Q: What does DFT (r2SCAN) give for Al4Cu3PdY2 [P-4m2, no. 115]?
A: The bandwidth of hyperbolic dispersion is 0.00 eV and the mean imaginary part of the interband dielectric function from 800 to 2500 nm is 31.